{"formula": "Mo4NiGaC2", "sg": "#187", "xc": "DFT-r2SCAN", "cell volume [Å³]": 103.3, "number of atoms in the cell": 8, "volume per atom [Å³]": 12.91}
{"formula": "Eu2Y2ON3", "sg": "P4/mmm", "xc": "DFT-r2SCAN", "conventional cell volume (Z = 1) [Å³]": 122.3}
{"formula": "Al5RhTe3O18", "sg": "Cmm2", "xc": "DFT-r2SCAN", "volume of the conventional unit cell (108 atoms) [Å³]": 1064}
{"formula": "PbHgSeTe", "sg": "#160", "xc": "DFT-PBEsol", "unit cell volume (hexagonal axes) [Å³]": 333.0, "number of formula units Z": 3}
{"formula": "BaZnPF", "sg": "P4/nmm", "xc": "r²SCAN+rVV10", "unit cell volume [Å³]": 160.2, "number of atoms in the cell": 8, "volume per atom [Å³]": 20.03}
{"formula": "HfMo2N3", "sg": "#164", "xc": "AM05", "cell volume V [Å³]": 61.64, "number of formula units Z": 1, "volume per atom [Å³]": 10.27}
{"formula": "ThTaN3", "sg": "#167", "xc": "DFT-r2SCAN", "unit cell volume (hexagonal axes) [Å³]": 393.0, "number of atoms in the cell": 30}
{"formula": "Ga4Al3InAs6Bi2", "sg": "Cm", "xc": "DFT-PBEsol", "unit cell volume [Å³]": 816.5, "number of atoms in the cell": 32}
{"formula": "LiCu5Pt6O12", "sg": "P2/m", "xc": "DFT-r2SCAN", "conventional cell volume [Å³]": 282.2, "number of formula units Z": 1}
{"formula": "rutile-type IrO2", "xc": "r²SCAN+rVV10", "conventional cell volume [Å³]": 64.12, "number of atoms in the cell": 6}
{"formula": "CaPbTe2", "sg": "#123", "xc": "DFT-PBE", "conventional cell volume (Z = 1) [Å³]": 136.9}
{"formula": "Tm5Pd2Tl", "sg": "#63", "xc": "DFT-r2SCAN", "conventional cell volume [Å³]": 784.6, "number of atoms in the cell": 32}
{"formula": "Sb2O3", "sg": "P63mc", "xc": "DFT-HSE06", "cell volume [Å³]": 273.0, "number of formula units Z": 4}
{"formula": "Sn2Ge9Si5", "sg": "R3m", "xc": "PET-OMat-S (machine-learned potential)", "conventional cell volume (hexagonal axes) [Å³]": 1156, "number of atoms in the cell": 48}
{"formula": "Si5GeC2", "sg": "#111", "xc": "DFT-PBEsol", "unit cell volume [Å³]": 117.8, "number of atoms in the cell": 8}
{"formula": "LaFe2Si2", "sg": "I4/mmm", "xc": "DFT-r2SCAN", "unit-cell volume [Å³]": 162.4, "number of formula units Z": 2}
{"formula": "CsCl-type InRh", "xc": "DFT-r2SCAN", "unit cell volume (Z = 1) [Å³]": 33.10}
{"formula": "GaAl4As4Sb", "sg": "I-4m2", "xc": "DFT-HSE06", "unit cell volume [Å³]": 481.0, "number of formula units Z": 2}
{"formula": "ZrSiGeO6", "sg": "#3", "xc": "rigid-ion Morse (force field)", "cell volume [Å³]": 170.7, "number of formula units Z": 1}
{"formula": "Mg6S4SeTe", "sg": "#156", "xc": "DFT-r2SCAN", "unit cell volume (Z = 1) [Å³]": 298.9}
{"formula": "Ru2Co", "sg": "#187", "xc": "DFT-PBEsol", "cell volume V (6 atoms) [Å³]": 74.47, "volume per atom [Å³]": 12.41}
{"formula": "CdZn3S3Se", "sg": "#156", "xc": "PET-OMAD-S (machine-learned potential)", "cell volume [Å³]": 170.0, "number of formula units Z": 1, "volume per atom [Å³]": 21.25}
{"formula": "NbSiC2", "sg": "P63mc", "xc": "DFT-PBEsol", "unit cell volume (16 atoms) [Å³]": 194.7}
{"formula": "ZrMo3CN3", "sg": "#156", "xc": "DFT-r2SCAN", "volume of the unit cell (8 atoms) [Å³]": 85.13}